{"formula": "cubic Sr3AsCl3", "sg": "Pm-3m, #221", "xc": "DFT-r2SCAN", "volume of the unit cell [Å³]": 225.5, "number of formula units Z": 1}
{"formula": "tetragonal LiMgRbTe2", "sg": "I-4m2, #119", "xc": "DFT-PBEsol", "unit cell volume (Z = 2) [Å³]": 311.6, "volume per atom [Å³]": 31.16}
{"formula": "Ba2ZrSnO6", "sg": "P4/mmm", "xc": "SevenNet-l3i5 (machine-learned potential)", "unit cell volume [Å³]": 150.2, "number of atoms in the cell": 10}
{"formula": "tetragonal MgCs2SiTe4", "sg": "I-42m, #121", "xc": "TPSS", "unit-cell volume (16 atoms) [Å³]": 625.1}
{"formula": "orthorhombic NiRuTiW", "sg": "Pmmm, #47", "xc": "HISS", "volume of the unit cell (4 atoms) [Å³]": 54.50, "volume per atom [Å³]": 13.63}
{"formula": "Na2TlPSe4", "sg": "I-42m", "xc": "DFT-PBEsol", "unit cell volume (Z = 2) [Å³]": 437.5}
{"formula": "tetragonal MoKO4", "sg": "I4_1/a, #88", "xc": "DFT-PBE", "unit cell volume [Å³]": 412.6, "number of formula units Z": 4}
{"formula": "BaPbTi2O6", "sg": "Amm2", "xc": "MACE-MPA-0+D3(BJ) (machine-learned potential)", "unit-cell volume [Å³]": 257.9, "number of formula units Z": 2, "volume per atom [Å³]": 12.90}
{"formula": "orthorhombic FeTi3", "sg": "Immm, #71", "xc": "DFT-HSE06", "unit cell volume [Å³]": 118.3, "number of atoms in the cell": 8}
{"formula": "W2Ta2S3Se5", "sg": "P3m1", "xc": "PBE+D3(BJ)", "volume of the conventional unit cell [Å³]": 235.6, "number of formula units Z": 1}
{"formula": "monoclinic Ta3WSTe7", "sg": "Pm, #6", "xc": "r2SCAN+rVV10", "unit-cell volume (12 atoms) [Å³]": 308.5}
{"formula": "tetragonal MnAg2SiSe4", "sg": "I-4, #82", "xc": "DFT-PBEsol", "unit cell volume (Z = 2) [Å³]": 381.5, "volume per atom [Å³]": 23.84}
{"formula": "orthorhombic NiSrSi3", "sg": "Fmm2, #42", "xc": "MACE-MPA-0 (machine-learned potential)", "volume of the conventional unit cell [Å³]": 349.1, "number of atoms in the cell": 20, "volume per atom [Å³]": 17.45}
{"formula": "Li2BeSiS4", "sg": "I-42m", "xc": "DFT-r2SCAN", "unit-cell volume (Z = 2) [Å³]": 281.3}
{"formula": "orthorhombic NiMg4Ge", "sg": "Cmce, #64", "xc": "DFT-r2SCAN", "volume of the conventional unit cell (96 atoms) [Å³]": 1816}
{"formula": "hexagonal SiGe", "sg": "P-6m2, #187", "xc": "DFT-HSE06", "cell volume V [Å³]": 85.29, "number of formula units Z": 2}